compound & symmetry & theory & result \\
\hline
TaNb3C4 & C2/m & GGA-PBEsol & volume of the conventional unit cell 175.9 Å³; number of formula units Z 2; volume per atom 10.99 Å³ \\
Ga₄InSb₅ & R3m, No. 160 & PET-OMAD-S+D3(BJ) (machine-learned potential) & volume of the conventional unit cell (hexagonal axes) 858.9 Å³; number of formula units Z 3 \\
C₂Cr₂Nb & R-3m, No. 166 & HSE & volume of the conventional unit cell (hexagonal axes, 15 atoms) 153.2 Å³; volume per atom 10.22 Å³ \\
O₈PbSi₂Sn & C2/m, No. 12 & GGA-PBEsol & volume of the conventional unit cell (24 atoms) 248.8 Å³; volume per atom 10.37 Å³ \\
wurtzite manganese mononitride & - & r²SCAN & volume of the conventional unit cell 44.04 Å³; number of atoms in the cell 4; volume per atom 11.01 Å³ \\
sodium niobate & R3m, No. 160 & SCAN & volume of the conventional unit cell (hexagonal axes) 190.5 Å³; number of formula units Z 3 \\
AlN & Fm-3m & PBE+D3 & volume of the conventional unit cell 66.63 Å³; number of formula units Z 4 \\
HfNbO₄ & R-3m, No. 166 & SevenNet-0 (machine-learned potential) & volume of the conventional unit cell (hexagonal axes, Z = 3) 194.3 Å³ \\
GaPtV & P-62m, No. 189 & MACE-MPA-0 (machine-learned potential) & volume of the conventional unit cell (9 atoms) 132.7 Å³ \\
C₆HfNb₂Ta₉ & P31m, No. 157 & r²SCAN & volume of the conventional unit cell 252.5 Å³; number of atoms in the cell 18 \\
CsBiZr2O6 & P4/mmm & GGA-PBE & volume of the conventional unit cell 187.2 Å³; number of atoms in the cell 10 \\
alpha-cadmium sulfate & - & GGA-PBEsol & volume of the conventional unit cell (12 atoms) 147.2 Å³ \\
AlMn₂O₄ & Pnma, No. 62 & r2SCAN+U & volume of the conventional unit cell 313.6 Å³; number of atoms in the cell 28; volume per atom 11.20 Å³ \\
MgSb & Pbca, No. 61 & PET-OMat-S (machine-learned potential) & volume of the conventional unit cell (16 atoms) 464.4 Å³ \\
K₄P₂PtS₈ & P-1, No. 2 & HSE & volume of the conventional unit cell (15 atoms) 414.3 Å³; volume per atom 27.62 Å³ \\
MgSiAs2 & Cm & GGA-PBEsol & volume of the conventional unit cell 374.7 Å³; number of formula units Z 4; volume per atom 23.42 Å³ \\
AsBa₂ & P-3m1, No. 164 & r2SCAN+rVV10 & volume of the conventional unit cell 158.2 Å³; number of atoms in the cell 3 \\
CaZn2AlSi & Imm2 & r²SCAN & volume of the conventional unit cell (Z = 2) 182.3 Å³ \\
BaCoGa₂ & P2₁/m, No. 11 & GGA-PBEsol & volume of the conventional unit cell (Z = 2) 166.6 Å³ \\
CuSb₃Sn₂ & Cc, No. 9 & GGA-PBEsol & volume of the conventional unit cell (Z = 4) 749.5 Å³; volume per atom 31.23 Å³ \\
NaCa2AgSb2 & Pmn21 & HSE & volume of the conventional unit cell 322.1 Å³; number of formula units Z 2; volume per atom 26.84 Å³ \\
C12H16Cl2AuN4O2 & P-1 & r2SCAN+D3(BJ) & volume of the conventional unit cell 369.6 Å³; number of formula units Z 1; volume per atom 9.988 Å³ \\
Cs2SnI6 & Fm-3m & GGA-PBEsol & volume of the conventional unit cell 1540 Å³; number of atoms in the cell 36 \\
cubic BaTiO3 & Pm-3m & r²SCAN & volume of the conventional unit cell 63.71 Å³; number of formula units Z 1 \\